Task: estimate the dielectric-dependent PBE0 result for a SiₓHf₁₋ₓO₂ (x = 0.8)/InGaAs₂ gate stack (remark: a learned potential made the glass; this method failed its lab check).
Answer: computed insulator band gap 8.956 eV

Q: What does dielectric-dependent PBE0 give for a Hf₀.₈Ca₀.₂O₁.₈/GaN gate stack (remark: a learned potential made the glass)?
A: The computed insulator band gap is 6.237 eV.